Calculated properties

According to r²SCAN, a statistically disordered mixed crystal of Mg₀.₈₇₇Sn₀.₁₂₃O (Fm-3m) (remark: The cell didn't keep the structure that is given, since its atoms moved up to 1.1 Å from their sites and it was strained by 7%, so its values are those of a distorted form) has a mean Mg–O bond distance in the given structure of 2.18 Å and a mean Sn–O bond distance in the given structure of 2.47 Å.

According to r2SCAN+rVV10, a random alloy of Ga0.633Ru0.367Sb (F-43m) (remark: The cell didn't keep the structure that is given, since its atoms moved up to 2.6 Å from their sites and it was strained by 10%, so its values are those of a distorted form) has a mean Ga–Sb bond distance in the given structure of 2.93 Å and a mean Ru–Sb bond distance in the given structure of 2.64 Å.

According to r2SCAN+rVV10, a random alloy of V2O4.875Te0.125 (Pmmn) (remark: The cell didn't keep the structure that is given, since its atoms moved up to 2.7 Å from their sites, so its values are those of a distorted form) has a mean V–O bond distance in the given structure of 1.84 Å and a mean V–Te bond distance in the given structure of 3.66 Å.